First-principles data

- NbCrCa2O6 (space group Fm-3m, no. 225): r2SCAN+U electron DOS mass mde 1.7 m_0, effective density of states at the conduction band edge at 300 K 5.7e+19 cm^-3, ΔE to next CB (same spin) 0.50 eV, valence-band hole effective mass 2.3 m_0, hole density-of-states effective mass 3.9 m_0, hole effective density of states (Nv) at 300 K 2e+20 cm^-3
- NbAs (space group I41md): PBEsol+DMFT largest local d moment surviving at long times in the paramagnet 0.026 μ_B, largest equal-time local magnetic moment of any d shell 1.732 μ_B, mass enhancement m*/m 1.095
- In2Au8Cu (space group C2/m, no. 12): r2SCAN lightness (L*) 86, a* 4, CIE b* 7, chroma C* 8
- SnHf2CaS6 (space group P21/m, no. 11): a learned potential, on slabs that it relaxed and DFT didn't weighted surface energy ⟨γ⟩ from the Wulff construction (slabs optimised with an ML potential, not with DFT) 0.49 J/m², Wulff area fraction of the main facet family from slabs relaxed with a machine-learning potential but not with DFT 36 %, equilibrium crystal shape (ECS) flatness (slabs relaxed by ML potential, not DFT) 1.59, elongation of the equilibrium crystal shape from slabs relaxed with a machine-learned potential rather than DFT 1.45, Wulff shape sphericity (MLIP-relaxed slabs, no DFT relaxation) 0.85